Simulation summary

Compound	Symmetry	Functional	Result
LiMnAs	P4/nmm	r2SCAN	magnetic transition temperature (MFA) 1090 K; Weiss constant θ -2200 K; magnon energy bandwidth 123 meV; minimum spin-wave velocity 9.9 km s⁻¹
Ba2Fe2O13Ti4	No. 12	r2SCAN	magnetic transition temperature (MFA) 465 K; Weiss constant θ -465 K
Cl6NaNiRb2	No. 164	r2SCAN	magnetic transition temperature (MFA) 271 K; Weiss constant θ 271 K
Ca2CoO6Sb	No. 14	r²SCAN+U	magnetic transition temperature (MFA) 52 K; Weiss constant θ -100 K; magnon energy bandwidth 9.8 meV; spin-wave velocity vsw (maximum) 6.2 km s⁻¹
CoLa3Ru	No. 11	r2SCAN	magnetic transition temperature (MFA) 833 K; Weiss constant θ 819 K
FeTa3Zr2	No. 194	r2SCAN	magnetic transition temperature (MFA) 296 K; Weiss constant θ 296 K; magnon energy bandwidth 158 meV
Sr2MnZrSe5	Cmc21	r2SCAN	magnetic transition temperature (MFA) 164 K; Weiss constant θ -166 K; magnon energy bandwidth 18 meV; spin-wave velocity vsw (maximum) 11 km s⁻¹